First-principles data

ScAg₂ (I4/mmm) by PET-OMAD-S (machine-learned potential) → unit cell volume 107.9 Å³, number of atoms in the cell 6
MoWO₆ (Cmm2) by r²SCAN+rVV10 → unit cell volume 445.4 Å³, number of atoms in the cell 32, volume per atom 13.92 Å³
Mo3In (Cmmm) by r²SCAN → unit cell volume (Z = 2) 135.1 Å³
YCo₂Cu₃ (Pmma) by r²SCAN → unit cell volume 171.6 Å³, number of atoms in the cell 12